Formula; Symmetry; Functional; Shear strain corresponding to the ideal shear strength [%]; Ideal shear strength on the (001) plane along the a axis [GPa]
trigonal Zr2TiC3; #164; r2SCAN meta-GGA; 22; 30.2